Simulation summary

Calculations on Sc2ZnB6 in Pbam, #55 with r²SCAN yield a color coordinate L* of 71, an a* of 0.00, a yellowness (b*) of 1 and a chroma (C*$_{ab}$) of 1.
With r²SCAN, we obtain for Sr2PtGa4Sn2 in I4/mmm a color coordinate L* of 80, an a* of 2, a yellowness (b*) of -4 and a chroma (C*$_{ab}$) of 4.
With r²SCAN, we obtain for MnRh$_2$Ir in P4/mmm, #123 a color coordinate L* of 87, an a* of 2, a yellowness (b*) of 1 and a chroma (C*$_{ab}$) of 2.
With r²SCAN, we obtain for DyAlGe in Cmcm, #63 a color coordinate L* of 77, an a* of 2, a yellowness (b*) of -1 and a chroma (C*$_{ab}$) of 2.
With r²SCAN, we obtain for Sc$_2$MgPt$_9$ in P4/mmm, #123 a color coordinate L* of 81, an a* of -1, a yellowness (b*) of -7 and a chroma (C*$_{ab}$) of 8.
With r²SCAN, we obtain for VRhIrZn in F$\bar{4}$3m, #216 a color coordinate L* of 80, an a* of 3, a yellowness (b*) of -4 and a chroma (C*$_{ab}$) of 5.
Calculations on Rh2PdIn3 in P-3m1 with r²SCAN yield a color coordinate L* of 72, an a* of 4, a yellowness (b*) of 8 and a chroma (C*$_{ab}$) of 9.
With r²SCAN, we obtain for Cu2ZrSi in Cmcm a color coordinate L* of 77, an a* of 0.00, a yellowness (b*) of 3 and a chroma (C*$_{ab}$) of 3.
With r2SCAN+rVV10, we obtain for PtV$_2$S$_6$ in C2/m, #12 a color coordinate L* of 68, an a* of 1, a yellowness (b*) of -3 and a chroma (C*$_{ab}$) of 3.
With r²SCAN, we obtain for V$_2$Ir$_5$Pt in Amm2, #38 a color coordinate L* of 85, an a* of 0.00, a yellowness (b*) of -3 and a chroma (C*$_{ab}$) of 3.
With r²SCAN, we obtain for Ba$_3$InAlSi$_2$ in Imm2, #44 a color coordinate L* of 70, an a* of 0.00, a yellowness (b*) of -3 and a chroma (C*$_{ab}$) of 3.
With r²SCAN, we obtain for LiPdGa in P$\bar{3}$m1, #164 a color coordinate L* of 83, an a* of 6, a yellowness (b*) of 12 and a chroma (C*$_{ab}$) of 14.